Within BEEF-vdW, Cu4Pt4Au (Imm2) (remark: doubtful: it includes the strain energy of another functional's geometry) is found to have a Pt8Au–Cu8Au mixing energy (Immm endmembers as reference) of -100.2 meV per atom.